Calculated properties

With DFT (r2SCAN), we obtain for Hf4CuSi4 (C2/m) a conventional cell volume (Z = 2) of 293.6 Å³ and a volume per atom of 16.31 Å³.

With PET-OMAD-S (machine-learned potential), we obtain for MgCdGe2O6 (R3) a conventional cell volume (hexagonal axes, 30 atoms) of 316.3 Å³.

Calculations on Al8C32AsN15H32Br24 (P1) with r2SCAN+D4 yield a conventional cell volume (Z = 1) of 1770 Å³.

Calculations on MoAl3Cu2 (P4/mmm) with DFT (r2SCAN) yield a conventional cell volume (Z = 1) of 82.43 Å³.

Calculations on KAg11V4O16 (Pbca) with HSE06+D3 yield a conventional cell volume (128 atoms) of 1805 Å³.

Calculations on TiSi6C7 (R3m) with DFT (PBEsol) yield a conventional cell volume (hexagonal axes) of 449.2 Å³ and a number of formula units Z of 3.

Calculations on Au8Li (I4/mmm) with hybrid DFT (HSE06) yield a conventional cell volume (18 atoms) of 307.5 Å³.

Calculations on Ga3BN3P (Cm) with DFT (PBEsol) yield a conventional cell volume (Z = 2) of 187.7 Å³.

Calculations on Zn4STe3 (I-42m) with AM05 yield a conventional cell volume of 411.9 Å³ and a number of formula units Z of 2.

With DFT (r2SCAN), we obtain for ilmenite SnTiO3 a conventional cell volume (hexagonal axes) of 477.4 Å³, a number of atoms in the cell of 30 and a volume per atom of 15.91 Å³.

With DFT (r2SCAN), we obtain for EuAgIn (Imm2) a conventional cell volume of 313.7 Å³ and a number of formula units Z of 4.

Calculations on ZrWO5 (I4mm) with MACE-MPA-0 (machine-learned potential) yield a conventional cell volume of 281.2 Å³ and a number of formula units Z of 2.

With WC, we obtain for BaSrAg2S2Se (Cm) a conventional cell volume of 362.9 Å³ and a number of atoms in the cell of 14.

With r2SCAN+SOC, we obtain for TaV3Pt4 (I4/mmm) a conventional cell volume of 232.5 Å³ and a number of atoms in the cell of 16.

Calculations on Ta4V3W (P4/mmm) with DFT (r2SCAN) yield a conventional cell volume (8 atoms) of 128.5 Å³.

With DFT (r2SCAN), we obtain for Na2CaGeO4 (P21212) a conventional cell volume (Z = 2) of 219.0 Å³ and a volume per atom of 13.69 Å³.

With DFT (r2SCAN), we obtain for Lu3Cu4Si4 (Immm) a conventional cell volume (Z = 2) of 348.0 Å³.

Calculations on Ni2Pt6Al (C2/m) with DFT (r2SCAN) yield a conventional cell volume of 255.1 Å³ and a number of atoms in the cell of 18.

Calculations on Si2Te3S (C2) with DFT-LDA yield a conventional cell volume (12 atoms) of 339.2 Å³.

Calculations on In (Cmcm) with r2SCAN+rVV10 yield a conventional cell volume of 105.0 Å³, a number of atoms in the cell of 4 and a volume per atom of 26.26 Å³.

With DFT (r2SCAN), we obtain for calcite-type ScBO3 a conventional cell volume (hexagonal axes) of 300.6 Å³ and a number of atoms in the cell of 30.

With DFT (r2SCAN), we obtain for Bi2S3 (R-3c) a conventional cell volume (hexagonal axes, Z = 6) of 834.9 Å³.

Calculations on Na2Sn2Ge2O7 (P-3) with DFT (r2SCAN) yield a conventional cell volume (Z = 1) of 194.5 Å³.

With DFT (r2SCAN), we obtain for LaRhSi3 (I4mm) a conventional cell volume of 180.0 Å³ and a number of atoms in the cell of 10.